Simulation summary

Within DFT-r2SCAN, ordered Sr₀.₅Ca₀.₅Au (Amm2, No. 38) is found to have a quadrupole coupling size (Ca) of 0.675 MHz and a highest NQR line (Ca) of 0.138 MHz.

Within r2SCAN+U, Li₂CoGeO₄ (Pc, No. 7) is found to have a quadrupole coupling size (Ge) of 3.59 MHz and a highest NQR line (Ge) of 0.547 MHz.

Within DFT-r2SCAN, Ca₈CuGa₂ (C2/m, No. 12) is found to have a quadrupole coupling size (Ga) of 20.5 MHz and a highest NQR line (Ga) of 10.7 MHz.

Rb₂BeAsH (P2₁/m, No. 11) was studied in r2SCAN+rVV10, where its quadrupole coupling size (As) equals 35.9 MHz, its highest NQR line (As) equals 19.7 MHz, its field gradient Vzz (H) equals 0.75 ×10²¹ V/m², its field gradient's asymmetry (H) equals 0.16, its quadrupole coupling size (H) equals 0.052 MHz and its highest NQR line (H) equals 0.041 MHz.